- cubic FeRhCoSi in F$\bar{4}$3m, uniaxially strained by +2% along [001], zero transverse strain: rev-vdW-DF2 net magnetic moment μ 1.2 Bohr magnetons per atom